{"compound": "TlI (010) (Cmcm)/BaTe2 (112) (I4/mcm) stack", "method": "r²SCAN+rVV10", "ideal work of separation [J/m^2]": 0.42, "minimum interfacial distance [angstrom]": 3.20, "potential step due to the interface dipole [eV]": -0.10}
{"compound": "KNiF3 (100) (Pm-3m)/SrTiO3 (100) (Pm-3m) stack", "method": "r²SCAN+rVV10", "ideal work of separation [J/m^2]": 2.33, "minimum interfacial distance [angstrom]": 1.95, "potential step due to the interface dipole [eV]": 1.29}